Computed values

We ran r²SCAN+D3(BJ) on Ag substituting for Ga in Ta2GaC MAX phase (space group P63/mmc) (1 in 8) and found that its substitutional energy is 1.33 eV.

We ran GGA-PBEsol on a Tl-on-Al substitution (12-fold site) in ScMn4Al8 (space group C2/m) (1/16 substitution) and found that its substitutional energy is 2.15 eV.

When a Zn-on-Al substitution in Ti3Cu4Al (space group Pmm2) (1/4 substitution) is calculated with PET-OMat-S (machine-learned potential), the substitutional energy is 0.67 eV.

When a Mn-on-Fe substitution in calcite-type iron(III) borate (space group R-3c) (1/8 substitution) is calculated with GGA-PBEsol, the substitutional energy is -1.28 eV.

We ran LDA on a Ge-on-Al substitution (site 1 of 2) in ordered In0.75Al0.25As (space group Pm) (1/4 substitution) (remark: doubtful: it includes the strain energy of another functional's geometry) and found that its substitutional energy is 1.25 eV.

When Hf substituting for Ga (6-fold site) in β-Ga2O3 (space group C2/m) (1 in 12) is calculated with r²SCAN+SOC, the substitutional energy is -2.49 eV.

We ran MACE-MPA-0 (machine-learned potential) on a P-on-N substitution in Ti3CAsN (space group P-3m1) (1/8 substitution) and found that its substitutional energy is 2.05 eV.

We ran BLYP on a Sb-on-Se substitution in chalcopyrite silver aluminium diselenide (1/16 substitution) (remark: doubtful: it includes the strain energy of another functional's geometry) and found that its substitutional energy is 2.01 eV.

We ran r²SCAN on a Cl-on-Te substitution (site 2 of 2) in ordered ZnS0.2Te0.8 (space group Cm) (1/12 substitution) (remark: doubtful) and found that its substitutional energy is 0.84 eV.

When a Ge-on-Cr substitution in C15 NbCr2 (space group Fd-3m) (1/16 substitution) is calculated with r²SCAN, the substitutional energy is -1.46 eV.

When a S-on-O substitution in SrScPO (space group Pmc21) (1/8 substitution) is calculated with r²SCAN, the substitutional energy is 2.89 eV.

We ran PET-OMat-S (machine-learned potential) on Sr substituting for Yb in MgYbGa4 (space group P-6m2) (1 in 6) and found that its substitutional energy is 0.32 eV.

When a Se-on-As substitution in B4PAsSb2 (space group Pmm2) (1/8 substitution) is calculated with PET-OMAD-S+D3(BJ) (machine-learned potential), the substitutional energy is 0.80 eV.

We ran GGA-PBEsol on a Bi-on-Se substitution (3-fold site) in KCuZrSe3 (space group Cmcm) (1/18 substitution) and found that its substitutional energy is 2.64 eV.

When Ge substituting for C in Hf4SiC2 (space group P21/m) (1 in 8) is calculated with MS-B86bl (remark: doubtful: it includes the strain energy of another functional's geometry), the substitutional energy is 2.31 eV.

We ran LDA on a Te-on-S substitution (site 2 of 8) in ordered AgCd0.5Zn1.5GaS4 (space group P1) (1/16 substitution) (remark: doubtful: it includes the strain energy of another functional's geometry) and found that its substitutional energy is 1.18 eV.

When a Pb-on-Ga substitution in ordered Mg7In0.5Ga0.5 (space group P4/mmm) (1/4 substitution) is calculated with BEEF-vdW (remark: doubtful: it includes the strain energy of another functional's geometry), the substitutional energy is 0.19 eV.

We ran optB88-vdW on a Ga-on-Ge substitution in CaYAuGe (space group F-43m) (1/8 substitution) (remark: doubtful: it includes the strain energy of another functional's geometry) and found that its substitutional energy is 0.18 eV.

When a Si-on-Mo substitution in barium molybdate(VI) (space group C2/c) (1/4 substitution) is calculated with GGA-PBEsol, the substitutional energy is 2.84 eV.

We ran r²SCAN+D3(BJ)-ATM+SOC on a Sb-on-P substitution (7-fold site) in Sc3P2 (space group Pnma) (1/16 substitution) (remark: doubtful: it includes the strain energy of another functional's geometry) and found that its substitutional energy is 1.81 eV.

We ran HSE on a Mo-on-Zr substitution (site 3 of 3) in ordered Hf0.5Zr1.5CN (space group Pmm2) (1/12 substitution) and found that its substitutional energy is 2.71 eV.

When a Lu-on-Bi substitution in Bi2Si3O9 (space group P63/m) (1/4 substitution) is calculated with r²SCAN, the substitutional energy is -5.72 eV.

We ran r²SCAN on Re substituting for Al in A15 Nb3Al (space group Pm-3n) (1 in 8) and found that its substitutional energy is -0.37 eV.

We ran r²SCAN+D3(BJ) on a Se-on-O substitution (next to 2 Ca and 2 Sn) in orthorhombic calcium metastannate (1/24 substitution) and found that its substitutional energy is 5.07 eV.

When Ni substituting for Pt in Y2PtSi3 (space group P6/mmm) (1 in 4) is calculated with LDA, the substitutional energy is 0.89 eV.

We ran PET-MAD-S 1.6 (machine-learned potential) on a Na-on-Cu substitution (site 1 of 2) in famatinite (Cu3SbS4) (1/12 substitution) and found that its substitutional energy is -1.15 eV.

When a Sn-on-Al substitution (next to 4 Al and 8 Pt) in Pt4CuAl3 (space group C2/m) (1/12 substitution) is calculated with PET-OMat-S (machine-learned potential), the substitutional energy is 2.35 eV.

When an Y-on-Sr substitution in SrTi4O8 (space group R-3m) (1/4 substitution) is calculated with OFR2 (remark: doubtful: it includes the strain energy of another functional's geometry), the substitutional energy is -0.01 eV.

We ran r²SCAN on a Sm-on-La substitution in LaSb5O12 (space group R-3m) (1/4 substitution) and found that its substitutional energy is 1.29 eV.

When Co substituting for Pd (8-fold site) in Ti3Pd4 (space group R-3) (1 in 16) is calculated with BLYP (remark: doubtful: it includes the strain energy of another functional's geometry), the substitutional energy is 0.14 eV.

When a P-on-N substitution (site 4 of 8) in YSc6GaN8 (space group Pmm2) (1/16 substitution) is calculated with r²SCAN+rVV10+SOC (remark: doubtful: it includes the strain energy of another functional's geometry), the substitutional energy is 3.73 eV.

We ran GAM on a Pt-on-Si substitution (10-fold site) in pentatantalum trisilicide (space group Fmmm) (1/12 substitution) (remark: doubtful: it includes the strain energy of another functional's geometry) and found that its substitutional energy is 1.75 eV.